Calculated properties

| formula | space group | case | theory | remark | result |
|---|---|---|---|---|---|
| Ba4MgSi2N6 | Fddd | C on N's site, site 16f at 0.12 0.51 0.12, in the growth that favours it most | r2SCAN with HSE06 band edges | - | formation energy at the VBM for charge state +1 1.69 eV; formation energy at the VBM for charge state 0 2.04 eV; formation energy at the VBM for charge state -1 3.24 eV |
| KNaTe | Pnma | Te interstitial, in the growth regime where the defect forms most readily | r2SCAN+rVV10 with HSE06 band edges | - | formation energy at the VBM for charge state +2 0.90 eV; formation energy at the VBM for charge state +1 0.94 eV; formation energy at the VBM for charge state 0 1.38 eV; formation energy at the VBM for charge state -1 4.16 eV; formation energy at the VBM for charge state -2 6.51 eV |
| Al2Si2O7 | C2/c | Cl on the O site, 8f (0.21, 0.42, 0.11), growth conditions giving the lowest defect formation energy | r2SCAN with HSE06 band edges | - | formation energy at the VBM for charge state +1 -2.59 eV; formation energy at the VBM for charge state 0 3.52 eV; formation energy at the VBM for charge state -1 8.47 eV |
| zinc silicate phase II | - | P on the Si site, in the growth regime where the defect forms most readily | r2SCAN with HSE06 band edges | - | formation energy at the VBM for charge state +1 -3.38 eV; formation energy at the VBM for charge state 0 1.29 eV |
| MgGa2SiAs4 | I-42m | C on As's site, in the growth that favours it most | r2SCAN with HSE06 band edges | further charges may be stable | formation energy at the VBM for charge state +1 4.07 eV; formation energy at the VBM for charge state 0 3.16 eV; formation energy at the VBM for charge state -1 3.25 eV |
| Ag2CdZn3Ga2S8 | P1 | Si on Ga's site, site 1a at 0.98 0.99 0.51, in the growth that favours it most | r2SCAN with HSE06 band edges | - | formation energy at the VBM for charge state +1 -0.89 eV; formation energy at the VBM for charge state 0 1.74 eV; formation energy at the VBM for charge state -1 4.66 eV |
| Ba2WO3F4 | Cc | Cl on O's site, site 4a at 0.06 0.41 0.18, in the growth that favours it most | r2SCAN with HSE06 band edges | - | formation energy at the VBM for charge state +1 -2.38 eV; formation energy at the VBM for charge state 0 1.37 eV; formation energy at the VBM for charge state -1 6.28 eV |
| YIn3S6 | P21/m | Tb on the Y site, in the growth regime where the defect forms most readily | r2SCAN with HSE06 band edges | - | formation energy at the VBM for charge state +2 -0.96 eV; formation energy at the VBM for charge state 0 -0.01 eV |
| InGa2N3 | Cmc21 | vanadium on the Ga site, at the chemical potentials of the host's decomposition phases | r2SCAN with HSE06 band edges | further charges may be stable | formation energy at the VBM for charge state +2 -2.24 eV; formation energy at the VBM for charge state +1 -0.80 eV; formation energy at the VBM for charge state 0 1.33 eV |
| alpha-iron tetraphosphide | - | As on the P site, 4e site, x = 0.07, y = 0.72, z = 0.86, in the growth limit that most favours the defect | r2SCAN with HSE06 band edges | - | formation energy at the VBM for charge state 0 0.20 eV |
| Mg2CdSe3 | Cc | In on the Cd site, in the growth regime where the defect forms most readily | r2SCAN+rVV10 with HSE06 band edges | further charges may be stable | formation energy at the VBM for charge state +1 -1.63 eV; formation energy at the VBM for charge state -1 3.94 eV |
| calcium diselenite | Pbca | Mg on the Ca site, in the growth regime where the defect forms most readily | r2SCAN with HSE06 band edges | further charges may be stable | formation energy at the VBM for charge state 0 0.61 eV |
| NaTa3O8 | Ibam | Ti on Ta's site, site 8j at 0.24 0.26 0, in the growth that favours it most | r2SCAN with HSE06 band edges | - | formation energy at the VBM for charge state 0 2.04 eV; formation energy at the VBM for charge state -1 2.89 eV |
| Bi4(P2Se6)3 | P-1 | P monovacancy, Wyckoff position 2i (0.05, 0.16, 0.77), at the chemical potential limit that most favours the defect | r2SCAN+rVV10 with HSE06 band edges | - | formation energy at the VBM for charge state +3 0.00 eV |
| RbDyS2 | R-3m | F on S's site, in the growth that favours it most | r2SCAN+rVV10 with HSE06 band edges | - | formation energy at the VBM for charge state +1 -1.87 eV; formation energy at the VBM for charge state 0 1.26 eV |
| KCdSb | P4/nmm | Tm on the Cd site, in the growth regime where the defect forms most readily | r2SCAN+rVV10 with HSE06 band edges | further charges may be stable | formation energy at the VBM for charge state +1 -0.09 eV; formation energy at the VBM for charge state 0 0.27 eV |